Simulation summary

1. LiTaIrAl (F-43m, cubic): r²SCAN+D3(BJ) volume of the conventional unit cell 226.9 Å³, number of formula units Z 4, volume per atom 14.18 Å³